Hf2Ti3NbN6 (P-3m1) was studied in LDA, where its electronic DOS in a window of about ±0.4 eV centered on the Fermi energy equals 0.415 states/eV per atom.
Within r²SCAN + spin-orbit coupling, tetragonal CoRhGe (P4/nmm) is found to have an orbital magnetic moment of cobalt with spins along [110] of 0.056 Bohr magnetons, an orbital magnetic moment of rhodium with spins along [110] of 0.006 Bohr magnetons, an orbital magnetic moment of cobalt with spins along [1 −1 0] of 0.061 Bohr magnetons and an orbital magnetic moment of rhodium with spins along [1 −1 0] of 0.006 Bohr magnetons.
triclinic Ag2CoPdF6 (P-1) was studied in r²SCAN+U, where its energy above the convex hull equals 21 meV atom⁻¹ and its ρ equals 6.21 g/cc.
Within r2SCAN, orthorhombic Sc3Cu4Si4 (Immm) is found to have a square root of the a-axis mean-square displacement of Sc at 298 K of 0.069 angstrom, a root-mean-square displacement of scandium atoms along b at 298 K of 0.080 angstrom, a r.m.s. amplitude of thermal vibration of Sc along the c-axis at T = 298 K of 0.067 angstrom, a square root of the a-axis mean-square displacement of Cu at 298 K of 0.084 angstrom, a root-mean-square displacement of copper atoms along b at 298 K of 0.072 angstrom and a r.m.s. amplitude of thermal vibration of Cu along the c-axis at T = 298 K of 0.091 angstrom.
Si_P in monoclinic ZnP2 (4e site (0.08, 0.74, 0.89)) was studied in DD-RSH-CAM, where its emission linewidth at 300 K for hole capture by the -1 charge state equals 0.23 eV.
Within r2SCAN, hexagonal Nb3MoN4 (P-6m2) (+0.5% (0001) biaxial strain) is found to have a strain along the (0001) plane normal of -0.276 %.
Within r2SCAN, orthorhombic CuCrRhSe4 (Imma) is found to have a shear modulus of elasticity of 29 GPa and a Young's modulus E of 80 GPa.
triclinic BaNiP2O7 (P-1) was studied in r²SCAN+U, where its formation energy from the elements equals -2.62 eV per atom.
Within r²SCAN with HSE06 band edges, Cl_Se in orthorhombic BaB2Se6 (Cmce) (on the 16g position, fractional coordinates 0.21, 0.19, 0.59) is found to have an unpaired electron number in the q = +1 state of 0.00, an unpaired electron number in the q = 0 state of 1 and an unpaired electron number in the q = -1 state of 0.00.
Within HSE06, orthorhombic Ca2SnSe2S (Imm2) (remark: doubtful: it includes the strain energy of another functional's geometry) is found to have a formation energy referenced to the Immm phases of Ca2SnS3 and Ca2SnSe3 of 7.890 meV atom⁻¹.
rhombohedral BiHgO3 (R-3c) was studied in r2SCAN, where its magnetic moment equals 0.00 μ_B/atom.
monoclinic Tl2InCrBr6 (P21/c) was studied in r²SCAN+U+rVV10, where its thallium electric field gradient (Vzz) equals -4.26 ×10²¹ V/m², its (Vxx − Vyy)/Vzz at the Tl site equals 0.31, its indium electric field gradient (Vzz) equals 2.26 ×10²¹ V/m², its (Vxx − Vyy)/Vzz at the In site equals 0.40, its absolute value of eQV_zz/h at the indium nucleus equals 42.1 MHz and its position of the highest-frequency peak in the indium NQR spectrum equals 6.93 MHz.
Within r2SCAN, tetragonal Lu2MgGe2 (P4/mbm) is found to have a shear modulus of elasticity of 66.1 GPa, a Young's modulus E of 157 GPa, a Poisson's ratio of 0.19, a ρ of 8.27 g/cc, a bulk modulus under hydrostatic loading of 83.5 GPa and a universal elastic anisotropy index of 0.27.
the tetragonal LaRhSi3(100) surface (I4mm) was studied in r2SCAN, where its surface energy σ equals 1.20 J m-2.
Within r2SCAN, orthorhombic ScAlSe3 (Ama2) is found to have a n (E ∥ a) of 2.573, a refractive index for light polarized along the b axis of 2.144 and a n (E ∥ c) of 2.563.
trigonal LaCu2InO4 (P-3m1) (-3% (0001) biaxial strain) was studied in HSE06, where its calculated smallest valence-to-conduction band gap at the same k-point equals 2.695 eV, its strain energy equals 15.95 meV atom⁻¹ and its mean in-plane stress σ∥ (positive = tensile) equals -5.470 GPa.